Q: What does r2SCAN+U shifted to the HSE06 gap give for CsMn2P6O18 (space group P-1, no. 2)?
A: The efficiency of an ideal solar cell 0.5 μm thick by direct absorption is 10.2 %.